Calculated properties

r2SCAN+rVV10 shifted to the HSE06 gap gives RbCsSiSeS2 (C2/m) a refractive index at 589 nm (along b) of 1.91, a refractive index at 589 nm (at 22° from c) of 2.01 and a refractive index at 589 nm (at 15° from a) of 2.05.
SevenNet-l3i5 (machine-learned potential) predicts that K2NiF4-type Ca2SiO4 has a formation energy of -2.88 eV per atom. Measurements on Ca2SiO4 (beta, P21/c) find a formation enthalpy of -2307.5 kJ/mol.
r2SCAN+rVV10 gives C12H15Cl2CoN4O (P-1) an electron effective mass of 7.50 electron masses.
r2SCAN predicts that Mg3Y (Pm-3m) has a volume of 25.4 Å³ per atom.